At the r2SCAN+rVV10 with HSE06 band edges level, substitutional Pt on the W site in 2H-tungsten(IV) selenide shows a unpaired electrons (charge +1) of 1, a unpaired electrons (charge -1) of 1 and a unpaired electrons (charge -2) of 0.00.